orthorhombic KNbO3 by optB88-vdW => unit cell volume 131.2 Å³, number of atoms in the cell 10
HfSnO4 (space group Cmmm) by r2SCAN+rVV10 => cell volume (Z = 2) 147.2 Å³
Ca5Ir (space group Pnma) by r²SCAN => cell volume V (Z = 4) 816.2 Å³
orthorhombic SnS2 (space group Pnnm) by PET-OMat-S (machine-learned potential) => unit cell volume 162.2 Å³, number of atoms in the cell 6
tetragonal Ta2RuAlN2 (space group P4/nmm) by r²SCAN => unit-cell volume 150.9 Å³, number of formula units Z 2, volume per atom 12.58 Å³
monoclinic CuNpBr6 (space group C2) by r2SCAN+U+rVV10 => unit cell volume 509.6 Å³, number of formula units Z 2, volume per atom 31.85 Å³
chalcopyrite AgGaTe2 by r²SCAN => unit cell volume (Z = 4) 491.0 Å³, volume per atom 30.69 Å³
monoclinic Mg6Be24Se25S5 (space group Pm) by r2SCAN+rVV10 => unit cell volume 1037 Å³, number of formula units Z 1, volume per atom 17.29 Å³